{"formula": "amorphous Ge46Ga12As11Se31", "xc": "r²SCAN+rVV10", "remark": "a learned potential made the glass", "vibrational entropy at 300 K [k_B per atom]": 4.47, "zero-point energy [meV/atom]": 28.9}
{"formula": "amorphous nickel-tantalum-boron (65 at.% Ni, 30 at.% Ta and 5 at.% B)", "xc": "DFT (r2SCAN)", "remark": "a learned potential made the glass; some cells are partly ordered", "states at Fermi level [per eV per atom]": 0.74, "bare Sommerfeld coefficient [×10⁻⁴ k_B/K per atom]": 2.0}
{"formula": "amorphous SiSe", "xc": "r²SCAN+rVV10", "remark": "a learned potential made the glass", "vibrational entropy at 300 K [k_B per atom]": 3.67, "zero-point energy [meV/atom]": 44.3}
{"formula": "trigonal Nb10Sn7", "sg": "P-31m, no. 162", "xc": "DFT (r2SCAN)", "energy above hull [meV/atom]": 70, "cohesive energy [eV/atom]": 5.25, "states at Fermi level [per eV per atom]": 0.67, "unenhanced Sommerfeld coefficient [mJ/(mol K²)]": 27.0, "density [g/cm³]": 8.76, "formation energy with spin-orbit coupling [eV/atom]": -0.125}
{"formula": "tetragonal La2PdAu4Ga3", "sg": "P-4m2, no. 115", "xc": "DFT (r2SCAN)", "energy above hull [meV/atom]": 75, "cohesive energy [eV/atom]": 4.12, "states at Fermi level [per eV per atom]": 0.56, "unenhanced Sommerfeld coefficient [mJ/(mol K²)]": 13.1, "density [g/cm³]": 10.95, "formation energy with spin-orbit coupling [eV/atom]": -0.727}
{"formula": "orthorhombic cesium calcium iodide (CsCaI3)", "xc": "r²SCAN+rVV10", "isochoric heat capacity (50 K) [J/(mol K)]": 84.5, "isochoric heat capacity (100 K) [J/(mol K)]": 109.0, "isochoric heat capacity (200 K) [J/(mol K)]": 120.0, "isochoric heat capacity (298 K) [J/(mol K)]": 122.5, "isochoric heat capacity (600 K) [J/(mol K)]": 124.0, "isochoric heat capacity (1000 K) [J/(mol K)]": 124.5}
{"formula": "orthorhombic Nb12VSn3", "sg": "Pmmm, no. 47", "xc": "DFT (r2SCAN)", "energy above hull [meV/atom]": 0.0, "cohesive energy [eV/atom]": 5.91, "states at Fermi level [per eV per atom]": 0.98, "unenhanced Sommerfeld coefficient [mJ/(mol K²)]": 37.0, "density [g/cm³]": 8.64, "formation energy with spin-orbit coupling [eV/atom]": -0.184}
{"formula": "orthorhombic TbTiTaN4", "sg": "Pnma, no. 62", "xc": "PET-OMat, harmonic, on a structure that the potential relaxed and DFT didn't", "ratio of the lowest phonon gap's upper edge to its lower (1 if there is no gap) by a learned potential": 1, "zero-point energy by a learned potential [meV per atom]": 67.4, "vibrational entropy at 298 K by a learned potential [J/(mol K)]": 139.3}
{"formula": "orthorhombic Sc4BS3", "sg": "Cmmm, no. 65", "xc": "r²SCAN, harmonic, at constant volume", "harmonic heat capacity at 298 K by r2SCAN [J/(mol K)]": 172.0}
{"formula": "B5N3As2", "sg": "Imm2", "xc": "DFT-PBEsol", "lowest optical phonon at the zone centre (negative if imaginary) [cm⁻¹]": 178.7, "mean linear thermal expansion coefficient at 300 K [10⁻⁶/K]": 4.311, "mean Grüneisen parameter at 300 K": 1.026, "heat capacity at constant pressure at 300 K [J/(mol K)]": 135.9, "entropy at 298.15 K [J/(mol K)]": 94.34}
{"formula": "CoNiAl", "sg": "I4mm", "xc": "PBEsol+DMFT", "electronic heat capacity coefficient γ [mJ/(mol K²)]": 15.015}
{"formula": "L10 NbIr", "case": "uniaxially strained by +2% along [001]", "xc": "PBEsol+DMFT", "electronic heat capacity coefficient γ [mJ/(mol K²)]": 4.404}